Calculated properties

1. C4Hf5N (space group R-3m, rhombohedral): r²SCAN conventional cell volume (hexagonal axes, 30 atoms) 368.3 Å³
2. FeMg4Nb4Ni4Ru3 (space group P-43m, cubic): r²SCAN unit cell volume (Z = 1) 229.5 Å³
3. AlO6Sb2Sc (space group R3m, rhombohedral): r²SCAN conventional cell volume (hexagonal axes, 30 atoms) 390.6 Å³
4. Al2Ga2PSb3 (space group R3m, rhombohedral): MACE-MPA-0 (machine-learned potential) volume of the unit cell (hexagonal axes, 24 atoms) 662.1 Å³
5. B2Ga2N5Y (space group R3m, rhombohedral): TM volume of the conventional unit cell (hexagonal axes, Z = 3) 308.1 Å³, volume per atom 10.27 Å³
6. Co3GeSi2Ti3 (space group P-62m, hexagonal): PBEsol unit cell volume 115.5 Å³, number of atoms in the cell 9
7. Nb2AsTe2 (space group R-3m): r²SCAN+rVV10 volume of the conventional unit cell (hexagonal axes, Z = 3) 353.4 Å³, volume per atom 23.56 Å³
8. Ti-Ni-Al compound Ti5Ni4Al (space group P4/mmm, tetragonal): r²SCAN+rVV10 unit cell volume 138.4 Å³, number of formula units Z 1
9. titanium vanadium manganese carbide (Ti5V2MnC8) (space group I4/mmm, tetragonal): r²SCAN conventional cell volume (32 atoms) 307.5 Å³, volume per atom 9.610 Å³
10. B3Li2NO4 (space group I-4m2, tetragonal): r²SCAN cell volume V 136.2 Å³, number of atoms in the cell 20, volume per atom 6.810 Å³
11. SnO (tin monoxide) (space group Pca21, orthorhombic): r²SCAN volume of the unit cell 162.6 Å³, number of atoms in the cell 8
12. Al2B4AsP5 (space group Cm): HSE06 volume of the conventional unit cell (24 atoms) 352.6 Å³
13. Ti-Ta-Os compound TiTaOs2 (space group Fm-3m, cubic): r²SCAN unit cell volume 244.6 Å³, number of atoms in the cell 16
14. actinium aluminum nitride (AcAl2N3) (space group Cmc21, orthorhombic): r²SCAN volume of the unit cell 326.6 Å³, number of formula units Z 4
15. In4GaAlN6 (space group P3): CHGNet 0.3.0 (machine-learned potential) conventional cell volume 171.0 Å³, number of formula units Z 1
16. YHSeS (space group Pm): r²SCAN+rVV10 cell volume V (Z = 2) 182.7 Å³